With r2SCAN, we obtain for AgAl11O17 [Ama2] an elastic tensor component C11 of 272 GPa, an elastic tensor component C12 of 69.0 GPa, an elastic tensor component C13 of 68.6 GPa, an elastic tensor component C22 of 342 GPa, an elastic tensor component C23 of 133 GPa and an elastic tensor component C33 of 343 GPa.
Calculations on the (11-20) CsMnBiCl6 surface [P312] (6.8 Å film) with HSE06 yield an average distance from each atom to its closest neighbor of 2.537 Å, a slab thickness between the outermost nuclei of 8.190 Å and a minimum nearest-neighbour distance of 2.327 Å.
With r2SCAN+U, we obtain for hübnerite (MnWO4) an average linear thermal expansion coefficient at 100 K of 3.9 ppm/°C, an average linear thermal expansion coefficient at 200 K of 6.5 ppm/°C, an average linear thermal expansion coefficient at 300 K of 7.7 ppm/°C, an average linear thermal expansion coefficient at 400 K of 8.3 ppm/°C, an average linear thermal expansion coefficient at 500 K of 8.7 ppm/°C and an average linear thermal expansion coefficient at 700 K of 9.0 ppm/°C. Measurements on it find a linear thermal expansion coefficient of 7.7 10⁻⁶/K.
Calculations on MnCuAl2 [P4/mmm] with PBEsol+DMFT yield a calculated band gap of 0.0 eV.
Calculations on La3GaO6 [Cmc21] with r2SCAN shifted to the HSE06 gap yield a refractive index n (λ → ∞) of 1.94, an optical dielectric constant of 3.78, a 589 nm refractive index of 1.98, a long-wavelength Δn of 0.017, a birefringence Δn at 589 nm of 0.018 and an Abbe number of 41.
With PBEsol, we obtain for Zr4AgC2Bi [P-6m2] a reflectivity R(λ = 589 nm) of 49.57 %, a 589 nm refractive index of 2.811, an optical extinction coefficient at a wavelength of 589 nm of 2.788, a 193 nm refractive index of 1.847 and an optical extinction coefficient at a wavelength of 193 nm of 2.331.
Calculations on Ce3CBi [Pm-3m] with r2SCAN yield a band center ε_6s − EF of occupied Bi states of -11.23 eV, a 6p-projected electron count per Bi site in the occupied bands of 3.6 and a band center ε_6p − EF of occupied Bi states of -2.89 eV.
Calculations on Y_Hf–In_Hf in monoclinic HfO2 with HSE06 (remark: the host may rearrange around In_Hf–Y_Hf(0); the host may rearrange around In_Hf(+1); the host may rearrange around Y_Hf(+1)) yield a binding energy (Fermi level at the host's own trapped hole's level, positive means attraction) of 0.76 eV.
Calculations on MgRh6Zn5 [Immm] with r2SCAN yield an interband contribution to ε2 at 3 eV of 11 and an interband contribution to ε2 at 5 eV of 4.9.
Calculations on θ-Al2O3 [C2/m] with r2SCAN yield an average linear thermal expansion coefficient at 300 K of 4.5 ppm/°C, an average linear CTE (300–1000 K) of 6.4 ppm/°C, a coefficient of thermal expansion at 300 K in the full quasiharmonic approximation of 4.6 ppm/°C, a mode-averaged Grüneisen parameter ⟨γ⟩ at T = 300 K of 0.96, an isochoric temperature derivative of pressure at 300 K of 2.7 MPa/K and a zero-point lattice expansion ΔV/V of 0.85 % of volume. Experimentally, Al2O3 (phase not stated) has a linear thermal expansion coefficient of 6.7 10⁻⁶/K (ceramic, 293 to 473 K). Experimentally, Al2O3 (α-Al2O3, R-3c) has a Grüneisen parameter of 1.264 (300 K).
With r2SCAN, we obtain for LaGaAl2 [Cmcm] an elastic tensor component C44 of 70.5 GPa, an elastic tensor component C55 of 54.1 GPa and an elastic tensor component C66 of 29.8 GPa.
With r2SCAN, we obtain for La2Au [I4/mcm] a heat of formation of -0.6 eV/atom.
Calculations on CsCeIn2Br6 [R3] with HSE06 yield a maximum absolute local magnetic moment on Ce (atomic-sphere integration) of 0.99 Bohr magnetons.
With r2SCAN with HSE06 band edges, we obtain for the C_N defect in Hf3O3N2 [Cmcm] a zero-phonon line for electron capture in charge state 0 of 3.17 eV, a Franck–Condon shift for electron capture at charge 0 of 0.82 eV, a mean phonon energy Eph for capture of an electron by the 0 charge state of 56 meV, a lower bound on the HR factor for electron capture at charge 0 of 14.7, a classical CC-diagram barrier to nonradiative electron trapping by a defect of charge 0 of 1.67 eV and an Eem (radiative e⁻ capture, initial charge 0) of 2.35 eV.
Calculations on Ga4N2PSb [Cm] with HISS+SOC yield a calculated band gap of 0.0 eV.
Calculations on the Zr_Hf defect in non-crystalline Hf18.18Si18.18N18.18O45.45 (mean over sites) with HSE06 (remark: this method missed its lab check in oxides; a learned potential made the glass) yield a vertical charge transition level above the VBM, charge -1 to 0 of 2.83 eV and a vertical trap depth below the conduction band edge for q = -1 → 0 of 1.60 eV.